First-principles data

## Ga4ZnCu11 [Pmm2]
r2SCAN meta-GGA results
magnetic moment per formula unit: 0.00 μB

## PtTi2Te4 [P2/m]
r2SCAN+rVV10 results
remark: the magnetic order is undecided
magnetic moment per formula unit: 0.1 μB

## MnBa2S3 [Pnma]
HSE06 hybrid DFT results
remark: not the ground state
magnetic moment per formula unit: 5.00 μB

## RuCoPtAl3 [P4mm]
vdW-DF2 results
magnetic moment per formula unit: 0.30 μB

## NaBF4 [I-4]
r2SCAN meta-GGA results
magnetic moment per formula unit: 0.00 μB

## Ta3Ba2KO10 [Amm2]
r2SCAN+rVV10 results
magnetic moment per formula unit: 0.00 μB

## 2H-PbI2
r2SCAN+rVV10 results
magnetic moment per formula unit: 0.00 μB

## PuCs2B2O7 [C2/c]
r2SCAN meta-GGA results
magnetic moment per formula unit: 2.00 μB